We ran r2SCAN+SOC on FrScF4 (Cmcm) and found that its valence-band spin splitting Δv is 0.00 meV, its α (VB spin splitting) is 0.00 eV Å, its conduction-band spin splitting is 0.00 meV and its SOC-induced spin-splitting parameter α (conduction band) is 0.00 eV Å.
When Ag₂HPO₄ (P3₁12) is calculated with r²SCAN, the electric field gradient Vzz at H is 0.55 ×10²¹ V/m², the hydrogen electric field gradient (EFG) asymmetry parameter is 0.15, the magnitude of e²qQ/h at the H site is 0.038 MHz, the max. NQR freq. (H) is 0.030 MHz, the electric field gradient Vzz at P is 1.00 ×10²¹ V/m² and the phosphorus electric field gradient (EFG) asymmetry parameter is 0.63.
We ran r²SCAN on Mg₆AgGa₅ (Cmmm) and found that its electric field gradient Vzz at Ag is 2.20 ×10²¹ V/m² and its silver electric field gradient (EFG) asymmetry parameter is 0.56.
When C10H6CuN4NiS4 (P42/mmc) is calculated with HSE06, the calculated band gap is 1.61 eV.
When chalcopyrite AgInS2 (I-42d) is calculated with r²SCAN, the rms atomic displacement of silver per Cartesian direction at 0 K is 0.057 angstrom, the rms atomic displacement of indium per Cartesian direction at 0 K is 0.043 angstrom and the rms atomic displacement of sulfur per Cartesian direction at 0 K is 0.055 angstrom.
When ZnMn(CO₃)₂ (R3̄) is calculated with r2SCAN+U, the specific heat cv at 298 K is 0.651 kJ/(kg K).
We ran r2SCAN+rVV10 on Rb₂FeTe₂ (Ibam) and found that its volume is 37.4 Å³/atom.
When In₃AlAs₂Sb₂ (Cmm2) is calculated with PBEsol, the frequency of the lowest Γ-point optical mode (negative values denote imaginary frequencies) is 40.39 cm^-1.
When Mg₄PtAu₃Ga₂ (C2) is calculated with PET-OMat-S (machine-learned potential), the ΔHf is -0.52 eV per atom.
When interstitial H in MgCdZn2Te4 (I-42m) is calculated with r2SCAN+rVV10 with HSE06 band edges, the charge-state transition level (1+/1−) referenced to the VBM is 1.04 eV and the charge-state transition level (1+/1−) under the CBM is 1.20 eV.
When MnNb₂S₆ (C2/m) (at 300 K) is calculated with r2SCAN+rVV10, the Λ_median of heat-carrying phonons is 86 nm, the median phonon group velocity (heat-carrying modes) is 3.1 km s⁻¹ and the τ_median of heat-conducting phonons is 23 ps.
When KThBr₅ (Cmcm) is calculated with r2SCAN+rVV10, the energy separation ΔE to the next valence band is 0.00 eV.
When CuVP₂Se₆ (P1) is calculated with r2SCAN+rVV10, the exfoliation energy (E_exf) is 17.0 meV/Å².
When a neutral O vacancy (site 4 of 6) in Sc3ZrO6 (P21/m) (40-atom cell) is calculated with PBEsol, the D(E) averaged from about 0.4 eV below to about 0.4 eV above EF is 0.128 states/eV per atom.
When Cr₂NbV₃(PO₄)₆ (P1) is calculated with r2SCAN+U, the elastic constant C44 is 59.2 GPa, the elastic constant C55 is 60.9 GPa, the elastic constant C66 is 57.7 GPa, the elastic constant C14 is 3.5 GPa, the elastic constant C15 is -13.2 GPa and the elastic constant C16 is -2.5 GPa.
When FeCo2Ge3 (Cmmm) is calculated with r²SCAN, the bulk modulus K is 141 GPa.
When the MoS₂/BiTeBr vdW heterojunction is calculated with r2SCAN+rVV10, the Eb is 12.8 meV/Å², the separation between the two sheets is 3.37 angstrom and the interlayer dipole step is 0.0171 eV.
We ran r²SCAN on BaTe₃O₇ (P2₁/c) and found that its electron Fröhlich coupling constant is 5.40, its electron polaron stabilization energy is 260 meV and its average ħω_LO is 45 meV.
We ran r²SCAN on Zr₃Pd₂Pt (P2₁/m) and found that its electron occupation of the 4d subshell per zirconium atom is 2.9, its occupied Zr 4d band center relative to the Fermi level is -2.47 eV, its electron occupation of the 4d subshell per palladium atom is 9.1, its occupied Pd 4d band center relative to the Fermi level is -4.00 eV, its electron occupation of the 5d subshell per platinum atom is 8.8 and its occupied Pt 5d band center relative to the Fermi level is -4.22 eV.
When ZrRuAl (Pnma) is calculated with r²SCAN, the electric field gradient Vzz at Zr is 3.62 ×10²¹ V/m², the zirconium electric field gradient (EFG) asymmetry parameter is 0.78, the magnitude of e²qQ/h at the Zr site is 15.4 MHz, the max. NQR freq. (Zr) is 4.23 MHz, the electric field gradient Vzz at Ru is 9.12 ×10²¹ V/m² and the ruthenium electric field gradient (EFG) asymmetry parameter is 0.58.
We ran r²SCAN on Na₅LiCl₆ (C2/m) and found that its electric field gradient Vzz at Li is -0.013 ×10²¹ V/m², its lithium electric field gradient (EFG) asymmetry parameter is 0.28, its magnitude of e²qQ/h at the Li site is 0.012 MHz and its max. NQR freq. (Li) is 0.006 MHz.
Experimentally, Y2Se3 (Fddd) has a density of 5.13 g/cm³. We ran r2SCAN+D4 on Y₂Se₃ (R3̄m) and found that its mass density is 4.80 g/cc and its decomposition energy ΔEd (compound minus competing phases) is 82 meV per atom.
When La₄IrCu (P2₁/m) is calculated with r²SCAN, the small-sphere absorption in water over the 400–700 nm range is 22 μm²/μm³ and the small-sphere absorption in water over the 700–1350 nm range is 4.4 μm²/μm³.
We ran r²SCAN on NbNi9Cu2 (P4/mmm) and found that its calculated band gap is 0.00 eV.
When Cs₂Ce₂CrSe₆ (C2/m) is calculated with r2SCAN+rVV10, the current spin polarisation P is 100 %.
When K₄U₃O₈(AsO₄)₂ (P2₁/c) is calculated with r2SCAN shifted to the HSE06 gap, the static index of refraction (electronic only) is 1.79, the high-frequency relative permittivity is 3.21, the refractive index n (λ = 589 nm) is 1.83, the long-wavelength birefringence is 0.054, the birefringence Δn at 589 nm is 0.038 and the V-number is 26.
When Mg₂OSe (Pmmn) (at 600 K) is calculated with r²SCAN, the phonon thermal conductivity in the a direction inside one 100 nm grain is 2.9 W/m·K, the lattice thermal conductivity along the b axis within a single 100 nm grain is 4.8 W/m·K and the single-grain lattice thermal conductivity κl (c axis, 100 nm grain) is 2.0 W/m·K.
We ran r2SCAN+rVV10 shifted to the HSE06 gap on HgRuCl₆ (C2/m) and found that its calculated offset of the absorption onset above the band gap is 0.16 eV, its absorption threshold for vertical transitions at α = 10 μm⁻¹ is 2.75 eV, its α_dir(589 nm) is 0.00 per μm and its maximum theoretical PV efficiency for a 0.5-micrometer-thick absorber (direct absorption only) is 14.9 %.
We ran r2SCAN+rVV10 with HSE06 band edges on a Nb substitutional on W (NbW) in 2H-WSe₂ (P6₃/mmc) and found that its charge-state transition level (0/1−) referenced to the VBM is 0.09 eV and its charge-state transition level (0/1−) under the CBM is 1.41 eV.
When a defect pair of an Al substitutional on Y and a Ge substitutional on Y (AlY–GeY) in C-type Y₂O₃ is calculated with HSE06 (remark: the host may rearrange around Al_Y–Ge_Y(+3)), the charge-state transition level (3+/2+) referenced to the VBM is 0.41 eV and the charge-state transition level (3+/2+) under the CBM is 5.24 eV.
When Zr₆ZnIn (Pm3̄) is calculated with r²SCAN, the interband contribution to ε2 at 3 eV is 9.7 and the interband contribution to ε2 at 5 eV is 6.2.
When BaMo(PO4)2 (C2/m) is calculated with r2SCAN+U, the DOS effective mass md* of the conduction band is 11 mₑ, the effective density of states for electrons at room temperature is 8.8e+20 per cm³, the energy separation to the next conduction band of the same spin is 1.19 eV, the hole effective mass mp* is 8.7 mₑ, the density-of-states mass md* for holes is 6.4 mₑ and the valence band effective density of states Nv at room temperature is 4.1e+20 per cm³.